At the r2SCAN+rVV10 level, RbNbS3 (Cmc21, orthorhombic) shows a Rb 4p PDOS per atom integrated over occupied states of 6.0, an occupied Rb 4p band center relative to the valence band maximum of -10.13 eV, a Nb 4d PDOS per atom integrated over occupied states of 3.8, a S 3p PDOS per atom integrated over occupied states of 4.6 and an occupied S 3p band center relative to the valence band maximum of -2.17 eV.
At the r2SCAN meta-GGA level, CaLa2BiO6 (R3, rhombohedral) shows a La 5d PDOS per atom integrated over occupied states of 1.2, an occupied La 5d band center relative to the valence band maximum of -3.15 eV, a La 4f PDOS per atom integrated over occupied states of 0.2, an occupied La 4f band center relative to the valence band maximum of -2.32 eV, a Bi 6s PDOS per atom integrated over occupied states of 1.5 and an occupied Bi 6s band center relative to the valence band maximum of -8.70 eV.
At the r2SCAN meta-GGA level, La3Ni2Zn2 (C2/m, monoclinic) shows a Zn 3d PDOS per atom integrated over occupied states of 9.9 and an occupied Zn 3d band centre relative to E_F of -7.33 eV.
According to r2SCAN meta-GGA, ZrAu2Zn (Pmmn) has a Zr 4d PDOS per atom integrated over occupied states of 3.4, an occupied Zr 4d band centre relative to E_F of -2.74 eV, an Au 5d PDOS per atom integrated over occupied states of 9.6, an occupied Au 5d band centre relative to E_F of -5.16 eV, a Zn 3d PDOS per atom integrated over occupied states of 10 and an occupied Zn 3d band centre relative to E_F of -7.55 eV.
At the r2SCAN+rVV10 level, Fr2NaSbCl6 (Fm-3m) shows a Sb 5s PDOS per atom integrated over occupied states of 2.0, an occupied Sb 5s band center relative to the valence band maximum of -6.96 eV, a Sb 5p PDOS per atom integrated over occupied states of 1.9, a Cl 3p PDOS per atom integrated over occupied states of 5.6 and an occupied Cl 3p band center relative to the valence band maximum of -2.20 eV.
According to r2SCAN meta-GGA, Sc8Co2Ru (C2/m, monoclinic) has a Sc 3d PDOS per atom integrated over occupied states of 1.9, an occupied Sc 3d band centre relative to E_F of -1.61 eV, a Co 3d PDOS per atom integrated over occupied states of 8.0, an occupied Co 3d band centre relative to E_F of -1.89 eV, a Ru 4d PDOS per atom integrated over occupied states of 7.6 and an occupied Ru 4d band centre relative to E_F of -2.13 eV.
At the r2SCAN meta-GGA level, Hf2RuAu3 (P4mm, tetragonal) shows a Hf 5d PDOS per atom integrated over occupied states of 3.0, an occupied Hf 5d band centre relative to E_F of -2.91 eV, a Ru 4d PDOS per atom integrated over occupied states of 7.5, an occupied Ru 4d band centre relative to E_F of -1.82 eV, an Au 5d PDOS per atom integrated over occupied states of 9.5 and an occupied Au 5d band centre relative to E_F of -5.26 eV.
According to r2SCAN meta-GGA, Ag6SnSb (Pmm2, orthorhombic) has a Sb 5s PDOS per atom integrated over occupied states of 1.8, an occupied Sb 5s band centre relative to E_F of -9.56 eV, a Sb 5p PDOS per atom integrated over occupied states of 3.9 and an occupied Sb 5p band centre relative to E_F of -3.53 eV.
At the r2SCAN+rVV10 level, Hg2(H2S)(SH) (P1, triclinic) shows a Hg 5d PDOS per atom integrated over occupied states of 10, an occupied Hg 5d band centre relative to E_F of -7.07 eV, a H 1s PDOS per atom integrated over occupied states of 0.6, an occupied H 1s band centre relative to E_F of -6.96 eV, a S 3p PDOS per atom integrated over occupied states of 4.7 and an occupied S 3p band centre relative to E_F of -4.37 eV.
According to r2SCAN+U, Na2USnCl8 (P2/m) has a U 6d PDOS per atom integrated over occupied states of 2.1, a U 5f PDOS per atom integrated over occupied states of 2.7, an occupied U 5f band center relative to the valence band maximum of -1.50 eV, a Sn 5s PDOS per atom integrated over occupied states of 2.0, an occupied Sn 5s band center relative to the valence band maximum of -4.71 eV and a Sn 5p PDOS per atom integrated over occupied states of 1.2.
At the r2SCAN meta-GGA level, SrZn3 (Pnma, orthorhombic) shows a Zn 3d PDOS per atom integrated over occupied states of 10 and an occupied Zn 3d band centre relative to E_F of -7.42 eV.
According to r2SCAN meta-GGA, RbInSiO4 (P31c, trigonal) has a Si 3p PDOS per atom integrated over occupied states of 0.9, an occupied Si 3p band center relative to the valence band maximum of -3.29 eV, an O 2p PDOS per atom integrated over occupied states of 5.1 and an occupied O 2p band center relative to the valence band maximum of -1.85 eV.
According to r2SCAN+rVV10, CsY(SeO3)Cl2 (P21/c, monoclinic) has a Cs 5p PDOS per atom integrated over occupied states of 6.0, an occupied Cs 5p band center relative to the valence band maximum of -5.68 eV, an Y 4d PDOS per atom integrated over occupied states of 1.2, an occupied Y 4d band center relative to the valence band maximum of -2.28 eV, a Se 4p PDOS per atom integrated over occupied states of 2.1 and an occupied Se 4p band center relative to the valence band maximum of -4.53 eV.
According to r2SCAN+rVV10, C4H6ClLiN2 (Pca21, orthorhombic) has a C 2p PDOS per atom integrated over occupied states of 2.7, an occupied C 2p band center relative to the valence band maximum of -4.87 eV, a N 2p PDOS per atom integrated over occupied states of 3.6, an occupied N 2p band center relative to the valence band maximum of -3.25 eV, a H 1s PDOS per atom integrated over occupied states of 0.6 and an occupied H 1s band center relative to the valence band maximum of -5.10 eV.
At the r2SCAN+rVV10 level, TeSe2 (P1, triclinic) shows a Te 5s PDOS per atom integrated over occupied states of 1.9, an occupied Te 5s band center relative to the valence band maximum of -10.80 eV, a Te 5p PDOS per atom integrated over occupied states of 3.9, an occupied Te 5p band center relative to the valence band maximum of -2.71 eV, a Se 4p PDOS per atom integrated over occupied states of 4.1 and an occupied Se 4p band center relative to the valence band maximum of -3.14 eV.
At the r2SCAN+rVV10 level, RbKGeS3 (C2/m, monoclinic) shows a Rb 4p PDOS per atom integrated over occupied states of 6.0, an occupied Rb 4p band center relative to the valence band maximum of -9.82 eV, a K 3p PDOS per atom integrated over occupied states of 6.0, an occupied K 3p band center relative to the valence band maximum of -12.64 eV, a Ge 4s PDOS per atom integrated over occupied states of 1.2 and an occupied Ge 4s band center relative to the valence band maximum of -9.53 eV.